{"compound": "molybdenum antimonide MoSb2", "space_group": "Pnnm", "method": "PBEsol", "conventional cell volume (6 atoms) [Å³]": 136.9}
{"compound": "In2Ga2AlSb5", "space_group": "I-4m2", "method": "PET-OMAD-S (machine-learned potential)", "unit cell volume [Å³]": 619.4, "number of atoms in the cell": 20}
{"compound": "MnSn3O8", "space_group": "R-3m", "method": "rev-vdW-DF2", "volume of the conventional unit cell (hexagonal axes, Z = 3) [Å³]": 447.2, "volume per atom [Å³]": 12.42}
{"compound": "intermetallic MgScInGa", "space_group": "Pmmm", "method": "OFR2", "volume of the conventional unit cell [Å³]": 77.77, "number of atoms in the cell": 4}
{"compound": "Mn3AsN", "space_group": "P-4m2", "method": "r2SCAN", "unit cell volume [Å³]": 69.15, "number of formula units Z": 1, "volume per atom [Å³]": 13.83}
{"compound": "Be2Si2As3P", "space_group": "C2", "method": "HSE06", "unit cell volume (16 atoms) [Å³]": 292.0}
{"compound": "tantalum niobium selenide TaNb3Se8", "space_group": "P-3m1", "method": "rVV10", "cell volume (12 atoms) [Å³]": 273.6}
{"compound": "Ge", "space_group": "Cmcm", "method": "PBEsol", "conventional cell volume [Å³]": 594.2, "number of atoms in the cell": 24}